DFT results

Calculations on the (11-20) surface plane of Sr3NiNb2O9 (strontium nickel niobate) (space group P-3m1) with r2SCAN yield a specific surface energy of 1.25 J m⁻².

Calculations on a hexagonal Mg(0001)/orthorhombic Cu2GeTe3(101) stack with r2SCAN+rVV10 yield a work of separation per unit area of 1.03 J m⁻², a shortest film–substrate distance of 2.56 Å and a work function of Mg minus that of Cu2GeTe3 of -0.73 eV.

With PBEsol+DMFT at 600 K with a fixed double counting, paramagnetic, we obtain for ErCoGe (space group P63mc) (remark: 4f levels left out; 4f moments left out) a gap in the paramagnetic DMFT spectral function of 0.0 eV, a m*/m_band (DMFT) of 1.60, a linear specific-heat coefficient γ (DMFT, per f.u.) of 12.4 mJ/(mol K²), a largest instantaneous local magnetic moment along one axis from DMFT of 1.53 μ_B and a largest long-time local moment (z component, paramagnetic DMFT) of 0.60 μ_B.

Calculations on Zn6S2TeSe3 (space group P1) (uniaxial strain ∥ [001]: +1.5%, transverse dimensions constant) with DD-RSH-CAM yield a theoretical Eg (direct) of 2.865 eV.